Calculated properties

r²SCAN+DMFT at 600 K with no U on the anions predicts that Bi2NiO6 (space group P42/mnm) (remark: as a metal, which may be false) has a DMFT optical conductivity integrated up to 0.5 eV, normalized to the band-structure value of 26 %, a visible light transmittance of a 10 nm metal film (DMFT) of 60 %, a DMFT-calculated solar-weighted absorptance of the optically smooth metal of 76 %, a DMFT absorption coefficient at 633 nm of 18.6 per μm, a R(633 nm) from DMFT of 26 % and a calculated paramagnetic bandgap Eg in the dynamical mean-field theory optics calculation of 0.0 eV.

r²SCAN+DMFT at 600 K with no U on the anions predicts that Ti3AuO (space group Pm-3m) has a DMFT optical conductivity integrated up to 0.5 eV, normalized to the band-structure value of 91 %, a visible light transmittance of a 10 nm metal film (DMFT) of 27 %, a flat-surface solar absorptivity calculated by DMFT of 43.1 %, a DMFT absorption coefficient at 5000 nm of 29.6 per μm, a R(5000 nm) from DMFT of 86 % and a band gap in the paramagnetic state (DMFT optics) of 0.0 eV.